Calculated properties

With r2SCAN, we obtain for Nb₄N₅ in Immm, #71 a unit cell volume of 191.3 Å³, a number of formula units Z of 2 and a volume per atom of 10.63 Å³. With LDA, we obtain for AlSr₃Sb₃ in Cmce, #64 a volume of the unit cell (Z = 8) of 1802 Å³. Calculations on matlockite-type LaOCl with PBEsol+SOC yield a volume of the unit cell of 113.5 Å³ and a number of formula units Z of 2. With PBEsol, we obtain for NaCdP in P63mc a volume of the conventional unit cell (6 atoms) of 150.4 Å³. With r2SCAN+rVV10, we obtain for Be₃PoBr₄ in P1, #1 a unit cell volume (8 atoms) of 198.0 Å³ and a volume per atom of 24.75 Å³. Calculations on Nb₂S in P4/nmm, #129 with HSE06+D3(BJ) yield a volume of the conventional unit cell of 94.88 Å³ and a number of formula units Z of 2. Calculations on Ti₉Sc₄C₁₁ in C2/m, #12 with r2SCAN yield a cell volume V (Z = 2) of 566.4 Å³ and a volume per atom of 11.80 Å³. Calculations on IrGe in P6₃mc, #186 with HSE06 yield a unit cell volume (4 atoms) of 82.23 Å³ and a volume per atom of 20.56 Å³. With PBE, we obtain for VTi₃C₂N₂ in C2/m, #12 a conventional cell volume of 153.2 Å³ and a number of formula units Z of 2. With r2SCAN+rVV10, we obtain for MgPbF₄ in Cmc2₁, #36 a cell volume V of 318.7 Å³, a number of atoms in the cell of 24 and a volume per atom of 13.28 Å³. With r2SCAN+D3(BJ), we obtain for SnSSe in C2/m a unit cell volume (12 atoms) of 296.0 Å³. Calculations on Cd₅Pt₅Sr₂ in P-6m2, #187 with SevenNet-l3i5 (machine-learned potential) yield a conventional cell volume of 263.4 Å³ and a number of atoms in the cell of 12. With r2SCAN+D3(BJ)-ATM, we obtain for C16H12N8O2 in P-1 a unit cell volume (38 atoms) of 367.2 Å³ and a volume per atom of 9.662 Å³. Calculations on K₂TeO₄ in I4/mmm, #139 with PBEsol yield a unit-cell volume (Z = 2) of 209.7 Å³. With r2SCAN+D3(BJ), we obtain for Sn₂S₃Se in P-3m1, #164 a cell volume V of 281.8 Å³ and a number of formula units Z of 2. Calculations on Ga₄HgSb₄Te in Cm, #8 with HSE06 yield a cell volume (20 atoms) of 602.0 Å³.